Simulation summary

| compound | space group | theory | remark | magnetic moment [μB/formula unit] |
|---|---|---|---|---|
| WReAl2Ge2 | P4mm | LDA | - | 0.00 |
| Sc₃MgPt₂ | Fd-3m, cubic | r²SCAN | - | 0.00 |
| PbCdTeSe | R3m, rhombohedral | HSE06+D3 | - | 0.00 |
| NaRhH₃ | Pm-3m, cubic | PBEsol | - | 0.00 |
| BaSrZrTiO₆ | F-43m, cubic | HSE06 | - | 0.00 |
| CrCoP | P-62m, hexagonal | r²SCAN | - | 0.00 |
| dihafnium selenide | P-3m1, trigonal | r²SCAN | - | 0.00 |
| Fe₃Co₄Rh | P4/mbm, tetragonal | r²SCAN | - | 17.57 |
| Cs8Li4Ge12SbAs3 | R3 | r²SCAN | - | 0.00 |
| Ni₈N | Fm-3m, cubic | optB86b-vdW | - | 2.27 |
| Pr15ScI16O80 | C2 | r²SCAN | 4f moments left out | 0.00 |
| TiTaO4 | Pnc2 | HSE06 | another spin order may be lower | 1.00 |
| GeO | P212121 | r²SCAN | - | 0.00 |
| C₂H₅NCl | C2/m, monoclinic | r²SCAN+D4 | - | 0.00 |
| barium trisulfide | P-42₁m, tetragonal | r²SCAN+rVV10 | - | 0.00 |
| FeCoAs₂ | Pmn2₁, orthorhombic | r²SCAN | the magnetic order is undecided | 0.95 |
| LuOCl | P4/nmm | r²SCAN+D4 | - | 0.00 |
| CdMn₂UO₆ | R3, rhombohedral | r²SCAN+U | - | 0.00 |
| Rb₃Pu₂Br₈ | C2/m, monoclinic | r²SCAN+U | - | 11.00 |
| TiTaZn₄ | F-43m, cubic | r²SCAN | - | 0.00 |
| CuIrO₂ | C2/m, monoclinic | r²SCAN | - | 0.10 |
| YFe₃Co₂ | P6/mmm, hexagonal | r²SCAN | - | 10.83 |
| Rb₂PbUO₆ | Fm-3m, cubic | HSE06 | - | 0.00 |
| LiCuP6O16 | P1 | r²SCAN+rVV10 | - | 0.00 |